Computed values

compound  space group  functional  result
WSe2/MoxW1−xSe2 (x = 0.5) vdW heterojunction  -  r2SCAN+rVV10  binding energy per unit area 17.5 meV/Å^2; interface spacing 3.55 Å; interface dipole Δ -0.0213 eV
CaAl2Si2  P-3m1  r2SCAN  solar absorptance at zero transmittance 57 %; T_vis of a 10 nm film 25 %; bandwidth of hyperbolic dispersion 0.02 eV; mean imaginary part of the interband dielectric function from 800 to 2500 nm 1.3
Ba2SrCaNi  P4/mmm, #123  r2SCAN  formation enthalpy 0.04 eV/atom
ZnBe3Te4  P3m1, #156  DD-RSH-CAM with spin-orbit coupling  calculated band-gap energy 2.28 eV